Calculated properties

[r2SCAN] orthorhombic TaW3 (Immm, orthorhombic): mean linear thermal expansion (1000 K) = 4.8 ppm/K, mean linear thermal expansion (1300 K) = 4.8 ppm/K
[r2SCAN] monoclinic BaAg2In2 (C2/c, monoclinic): interband ε2 (0.5 eV) = 77, interband ε2 (0.75 eV) = 55, interband ε2 (1 eV) = 37, interband ε2 (1.25 eV) = 24, interband ε2 (1.5 eV) = 17, interband ε2 (2 eV) = 13
[HSE06] sapphire (alumina), (Ge_Al + O_i) complex: net spin moment (charge +2) = 1 μB, net spin moment (charge +1) = 0 μB, net spin moment (charge -1) = 0 μB, net spin moment (charge -3) = 0 μB
[r2SCAN] trigonal Zr9O2N4 (P-3c1, trigonal): resistivity at 300 K (a) = 75 μΩ cm, resistivity at 300 K (c) = 48 μΩ cm
[r2SCAN+rVV10] tetragonal La8GeSb5 (I-4, tetragonal): density = 6.64 g/cm³, energy above competing phases = 4 meV/atom, cohesive energy = 4.96 eV/atom, states at Fermi level = 1.10 per eV per atom
[r2SCAN] rhombohedral TlPr(SO4)2 (R-3, rhombohedral): nearest neighbours (S–O) = 1.45 Å, nearest neighbours (Pr–O) = 2.40 Å, nearest neighbours (Tl–O) = 3.08 Å
[HSE06] orthorhombic barium zinc fluoride (Cmc2_1, orthorhombic), O_F, Wyckoff position 4a (0, 0.47, 0.36): transition level above valence band (+1/0) = 0.69 eV, transition level below conduction band (+1/0) = 6.45 eV, transition level above valence band (0/-1) = 2.73 eV, transition level below conduction band (0/-1) = 4.41 eV
[LDA+U] cubic Sr2ZrRuO6 (Fm-3m, cubic): density of states within about 0.2 eV of the Fermi level = 0.424 states/eV per atom, spin polarisation near the Fermi level = -19.35 %, largest spin moment on one atom = 1.090 μB
[r2SCAN and r2SCAN+rVV10] orthorhombic molybdenum difluoride dioxide (Pmc2_1, orthorhombic) (remark: has imaginary modes): static permittivity = 4.1
[r2SCAN+rVV10 with HSE06 band edges] P-31m CdAs2O6(10-10) on P-6m2 InSe(0001): valence offset (film less substrate) = -3.73 eV, conduction offset (film less substrate) = -0.608 eV
[r2SCAN] trigonal LaPbSbO6 (P312, trigonal), 5 GPa: lowest optical phonon at the zone centre (negative if imaginary) = 79.45 cm⁻¹, mean electronic relative permittivity = 4.077, long-wavelength refractive index (mean over directions) = 2.019, birefringence (extraordinary less ordinary index) = -0.143
[r2SCANh] ZnInAlSeTe3 (P1): calculated smallest direct gap = 2.114 eV
[r2SCAN] hexagonal Ni3Ag2Bi (P-6m2, hexagonal), lattice fixed to that of Ni3In2Bi: mean distance to the nearest neighbour = 2.620 Å, mean distance from the Ag site to its 6 nearest neighbours = 2.649 Å
[HSE06] cubic LiTl2CrF6 (Fm-3m, cubic): sizes of the largest moments within atomic spheres (Cr) = 2.45 μB
[r2SCAN + spin-orbit coupling] tetragonal Ba4BiPO (I4mm, tetragonal), n-type carriers (remark: The undoped crystal's own electrons and holes change the coefficient by 10 μV/K or more up to 10¹⁸ per cm³ at 600 K and up to 10¹⁹ at 900 K, and the second set's often at heavier doping and lower temperature too. Those values hang on the gap, and on giving electrons and holes the same relaxation time. r2SCAN usually makes a gap too narrow. HSE06 gives these bands a gap of 0.69 eV): highest power factor over relaxation time (with a coefficient of at least 100 microvolt per K, 300 K) = 2.6 ×10¹⁰ W/(m K² s), highest power factor over relaxation time (with a coefficient of at least 100 microvolt per K, 600 K) = 6.8 ×10¹⁰ W/(m K² s), highest power factor over relaxation time (with a coefficient of at least 100 microvolt per K, 900 K) = 16 ×10¹⁰ W/(m K² s)
[r2SCAN+U] trigonal CaMn(SO4)2 (P-3m1, trigonal): field gradient Vzz (Ca) = -3.57 ×10²¹ V/m², field gradient's asymmetry (Ca) = 0.00, quadrupole coupling size (Ca) = 3.52 MHz, highest NQR line (Ca) = 0.755 MHz, field gradient Vzz (Mn) = -1.83 ×10²¹ V/m², field gradient's asymmetry (Mn) = 0.00